| Crystal | Symmetry | System | Functional | Remark | Result |
|---|---|---|---|---|---|
| AgScCr2O8·2H2O | P-1 | holes | HSE06 + spin-orbit coupling | The holes are so heavy that they may hop rather than move in bands, which the calculation assumes | Seebeck coefficient at 600 K (doping 1e+18 per cm³) 766 μV/K; Seebeck coefficient at 600 K (doping 1e+19 per cm³) 568 μV/K; Seebeck coefficient at 600 K (doping 1e+20 per cm³) 369 μV/K; Seebeck coefficient at 600 K (doping 1e+21 per cm³) 167 μV/K |
| Ra2CaC6O6N6 | R-3 | - | HSE | - | calculated band gap 6.07 eV |
| SrYAgSn | F-43m | - | r²SCAN | - | electrons per atom (filled shells, Sn 5p) 3.6; band centre from the Fermi level (filled shells, Sn 5p) -2.21 eV |
| t-Te | - | As_Te, Δμ at the growth limit of lowest defect ΔHf | r2SCAN+rVV10 with HSE06 band edges | - | formation energy with Fermi level at valence band top (charge 0) 0.56 eV; formation energy with Fermi level at valence band top (charge -1) 0.56 eV |
| Cd2ZnSe3 | Imm2 | Al on Zn's site, in the growth that favours it most | r2SCAN+rVV10 with HSE06 band edges | - | formation energy with Fermi level in mid gap -0.53 eV |
| Sc2Pd2Si3 (scandium palladium silicide) | Cmcm | - | r²SCAN | - | mean Bader charge (Sc) 1.58 e; mean Bader charge (Pd) -0.92 e; mean Bader charge (Si) -0.44 e |
| TlAuS2 | Cmcm | - | HSE | - | calculated band gap 0.90 eV |
| UAl3C3 (uranium aluminum carbide) | P6_3/mmc | - | r²SCAN | - | permittivity at 633 nm (ε1) 10; permittivity at 633 nm (ε2) 7.4 |
| InAl3P4 (indium aluminum phosphide) | P-43m | v_In | HSE | - | zero phonon line (hole capture at charge -2) 1.32 eV; relaxation energy (hole capture at charge -2) 0.28 eV; mean phonon energy (hole capture at charge -2) 32 meV; lower bound on the Huang Rhys factor (hole capture at charge -2) 8.7; classical barrier to nonradiative capture (hole capture at charge -2) 0.99 eV; emission peak if radiative (hole capture at charge -2) 1.05 eV |
| Pt5InAs (platinum indium arsenide) | P4/mmm | - | HSE06 + spin-orbit coupling | - | undoped Seebeck coefficient (a, 300 K) -3 μV/K; undoped Seebeck coefficient (a, 600 K) -4 μV/K; undoped Seebeck coefficient (a, 900 K) -5 μV/K; undoped Seebeck coefficient (c, 300 K) -1 μV/K; undoped Seebeck coefficient (c, 600 K) -3 μV/K; undoped Seebeck coefficient (c, 900 K) -7 μV/K |
| Ta-terminated ε-TaN-structured tantalum nitride (0001) with an iron (110) overlayer | - | - | r2SCAN+rVV10 | - | work of separation 5.54 J/m²; work of adhesion (at most twice the metal's surface energy) 5.54 J/m²; contact angle 18 degrees; spacing 2.03 Å |
| Mg3CrN4 (magnesium chromium nitride) | Pmn2_1 | - | r²SCAN | - | strongest Raman line 875 cm-1; strongest Raman line percent of area 36; strongest Raman line efficiency 460 ×10⁻⁹ per cm per sr; total Raman efficiency 1300 ×10⁻⁹ per cm per sr; mean electronic permittivity 5.43 |